First-principles data

NaYP₂S₆ (space group P-1) by r2SCAN meta-GGA => bandgap at 300 K computed with the r²SCAN functional 2.47 eV